Simulation summary

| compound | space group | functional | n-type pinning energy below the conduction band minimum [eV] |
|---|---|---|---|
| Sr2Bi2O5 | P21/m | r²SCAN with HSE06 band edges | 0.07 |